DFT results

According to MACE-MPA-0 (machine-learned potential), MgLu₃N (#221) has a cell volume (5 atoms) of 105.0 Å³ and a volume per atom of 21.01 Å³.

According to r2SCAN, LaCu3V4O12 (Im-3) has a cell volume (Z = 2) of 396.8 Å³.

According to r2SCAN, Zr₂IrZn (#11) has a cell volume of 149.8 Å³, a number of formula units Z of 2 and a volume per atom of 18.73 Å³.

At the r2SCAN+SOC level, orthorhombic platinum monosilicide (#62) shows a cell volume (8 atoms) of 120.3 Å³.

According to r2SCAN, In₂Ga₃As₄Sb (#8) has a cell volume of 522.2 Å³ and a number of atoms in the cell of 20.

According to r2SCAN, Zr3FeCo8 (R3m) has a cell volume (hexagonal axes, Z = 3) of 481.3 Å³.

According to PBEsol, B₂AlInPAs₃ (#8) has a cell volume (16 atoms) of 295.9 Å³.

According to r2SCAN, Zr₂CoGe₂ (#12) has a cell volume (Z = 4) of 338.0 Å³.

At the PET-MAD-S 1.6 (machine-learned potential) level, In5GaAs3Sb3 (P3m1) shows a cell volume of 368.1 Å³, a number of atoms in the cell of 12 and a volume per atom of 30.67 Å³.

According to r2SCAN, Na3Fe2O4 (C2221) has a cell volume of 465.5 Å³ and a number of formula units Z of 4.

According to HSE06, MgBe₂BP₂O₈(PO₄) (#82) has a cell volume of 411.5 Å³ and a number of formula units Z of 2.

At the r2SCAN level, Ba₂Al₂I (#194) shows a cell volume (10 atoms) of 367.2 Å³ and a volume per atom of 36.72 Å³.